[PET-OMat-S (machine-learned potential)] α-quartz silica (space group P3121): cell volume V = 119.7 Å³, number of atoms in the cell = 9
[r2SCAN] BiMg2O6V (space group Cmcm): cell volume V = 530.4 Å³, number of atoms in the cell = 40
[r2SCAN] TlAl3S5 (space group C2/m): cell volume V (Z = 4) = 706.0 Å³
[r2SCAN] VMoC (space group Pmn21): cell volume V = 69.42 Å³, number of formula units Z = 2
[revPBE] O4TiW (space group Cmmm): cell volume V = 134.8 Å³, number of atoms in the cell = 12
[r2SCAN] F19H20Mg5O21YZn14 (space group P1): cell volume V = 724.0 Å³, number of atoms in the cell = 80
[PBEsol] AlNiS2 (space group I-42d): cell volume V (Z = 4) = 276.9 Å³
[revTPSS] Fe3NiP4 (space group Pm): cell volume V (8 atoms) = 89.11 Å³
[HSE06] NiRhV6 (space group Pm-3): cell volume V = 101.9 Å³, number of formula units Z = 1, volume per atom = 12.73 Å³
[r2SCAN] AlMo4W (space group C2/m): cell volume V (Z = 2) = 186.1 Å³, volume per atom = 15.51 Å³
[r²SCAN+rVV10] InS3Sb (space group Pnma): cell volume V (Z = 4) = 473.8 Å³
[r²SCAN+D3(BJ)-ATM] CsYS2O8 (space group P-3m1): cell volume V (12 atoms) = 218.3 Å³
[r²SCAN+rVV10] Rb2AgU3S8 (space group Cm): cell volume V (28 atoms) = 850.6 Å³, volume per atom = 30.38 Å³
[PBEsol] rock-salt TiN (space group Fm-3m): cell volume V (8 atoms) = 74.29 Å³
[PBEsol] NbP2Ta (space group Imm2): cell volume V = 124.2 Å³, number of formula units Z = 2
[r²SCAN+D3(BJ)] β-bismuth monoiodide (space group C2/m): cell volume V = 654.1 Å³, number of formula units Z = 8
[r2SCAN] Ge3N4Y2 (space group P21/c): cell volume V (Z = 4) = 550.4 Å³, volume per atom = 15.29 Å³
[LDA] CInTi3 (space group Cmmm): cell volume V = 298.9 Å³, number of atoms in the cell = 20
[rMS-RPBEl] HfO6WZr (space group P312): cell volume V (9 atoms) = 107.9 Å³
[r2SCAN] SrCaSn6 (space group R-3m): cell volume V (hexagonal axes, 48 atoms) = 1378 Å³
[HSE06] Cd5Se3Te2 (space group I-4m2): cell volume V = 628.7 Å³, number of formula units Z = 2
[PBEsol] Hg2MgTe3 (space group P3m1): cell volume V (Z = 1) = 205.4 Å³
[r2SCAN] InNi2Ti (space group Fm-3m): cell volume V = 223.8 Å³, number of formula units Z = 4, volume per atom = 13.99 Å³
[PBEsol] iron monoboride (FeB) (space group Pnma): cell volume V = 61.86 Å³, number of atoms in the cell = 8, volume per atom = 7.732 Å³
[MACE-MPA-0 (machine-learned potential)] Y8C2Bi3Sb (space group Amm2): cell volume V = 740.4 Å³, number of formula units Z = 2
[PBEsol] AuTaZr2 (space group Ama2): cell volume V = 306.0 Å³, number of atoms in the cell = 16
[PBEsol] WRhCu2 (space group P4/mmm): cell volume V = 52.31 Å³, number of formula units Z = 1
[r2SCAN] Ba2O8Ru3 (space group C2/m): cell volume V (26 atoms) = 389.0 Å³
[PBE+D3(BJ)] BiSb3SeTe5 (space group R3m): cell volume V (hexagonal axes, Z = 3) = 930.9 Å³
[LDA] AsHf2SiTe2 (space group P-4m2): cell volume V (6 atoms) = 129.4 Å³
[r2SCAN] Cd3MgS4 (space group R3m): cell volume V (hexagonal axes) = 593.4 Å³, number of formula units Z = 3
[r²SCAN+rVV10] AlCuGeTe4 (space group I-4): cell volume V (14 atoms) = 407.3 Å³, volume per atom = 29.09 Å³